Computed values

## alpha-Pt₂Si, dilute Mo impurity
r²SCAN results
remark: it replaces Pt
solution enthalpy at the solid solubility limit: 1.05 eV
solute misfit volume: 1.8 Å³ per solute atom

## Cr₄CuSe₈V in F4̄3m, no. 216
r2SCAN and HSE06 results
elastic modulus c11: 114 GPa
elastic modulus c12: 62.3 GPa
elastic modulus c44: 37.6 GPa

## FFeO₄Se in C2/c, no. 15
HSE results
high-frequency dielectric constant: 3.34
optical index n: 1.83
optical anisotropy Δn: 0.111
optical reflectivity at photon energies below Eg: 0.086
electronic polarisability: 9.42 Å³ per formula unit

## CN₂Sc₆ in C2/m, no. 12
r²SCAN results
shortest Sc–N bond length: 2.21 angstrom
shortest Sc–C bond length: 2.25 angstrom